DFT results

When InCuO (Cmme) is calculated with r2SCAN meta-GGA (remark: doubtful: it relaxed to a cell whose proportions differ from the given one's by over 8%), the unit cell volume (Z = 4) is 213.5 Å³.
We ran GGA-PBEsol on CdAl2Te4 (P4/nbm) and found that its cell volume V is 409.9 Å³, its number of formula units Z is 2 and its volume per atom is 29.28 Å³.